DFT results

Compound & Symmetry & System & Theory & Remark & Result & lab value \\
\hline
SrMg$_{2}$Rh & Cmcm, no. 63 & (001) slab, thickness t = 12.0 Å & LDA & - & work function 3.42 eV & - \\
Ti$_{8}$CoNi$_{3}$ & P4/mmm, no. 123 & - & r²SCAN with spin–orbit coupling & - & orbital moments (spins along a, Co) 0.037 μB & - \\
Cu$_{3}$TlS$_{6}$ & Cmmm, no. 65 & - & PBEsol & - & computed band gap 0.00 eV & - \\
Ba2Ni4InSn & P-3m1 & - & r2SCAN & - & resistivity times mean free path along worst axis 147 ×10⁻¹⁶ Ω m² & - \\
MgNiAl & Pnma, no. 62 & - & r2SCAN & - & bulk modulus 94 GPa & - \\
NiAl$_{2}$O$_{4}$ & P4$_{1}$22, no. 91 & - & r²SCAN+U and HSE06 & signs depend on the cell's orientation & piezoelectric stress coefficient (e14) 0.03 C/m² & - \\
Cu$_{6}$TaNbSe$_{8}$ & F$\bar{4}$3m, no. 216 & Ta-site W, Δμ at the growth limit of lowest defect ΔH$_{f}$ & r²SCAN with HSE06 band edges & further charges may be stable & formation energy with Fermi level at valence band top (charge +1) -0.85 eV; formation energy with Fermi level at valence band top (charge -1) 2.89 eV & - \\
Fe$_{3}$Al & I4/mmm, no. 139 & FM spin arrangement & OFR2 & - & net magnetic moment 1.50 μB/atom & Fe3Al (Fm-3m): saturation moment per atom 1.3 μB \\
Ra(OH)$_{2}$·H$_{2}$O & Pmc2$_{1}$, no. 26 & - & r²SCAN+rVV10 shifted to the HSE06 gap & - & onset of direct absorption at 1 per μm 5.82 eV; computed onset above band gap 0.32 eV; onset of direct absorption at 10 per μm 7.37 eV; direct absorption at 589 nm 0.00 per μm; efficiency of an ideal solar cell 0.5 μm thick by direct absorption 0.0 % & - \\
LiSrCeS$_{3}$ & Pnma, no. 62 & - & r²SCAN shifted to the HSE06 gap & - & computed onset above band gap 0.09 eV; onset of direct absorption at 10 per μm 4.75 eV; direct absorption at 589 nm 0.00 per μm; efficiency of an ideal solar cell 0.5 μm thick by direct absorption 5.3 % & - \\
Sc$_{3}$Rh & Pnma, no. 62 & - & r2SCAN & - & states at the Fermi level 0.81 per eV per atom & - \\
Sc$_{6}$AlB$_{8}$O$_{3}$ & P$\bar{3}$m1, no. 164 & (0001) slab & r2SCAN & - & work function 4.70 eV & - \\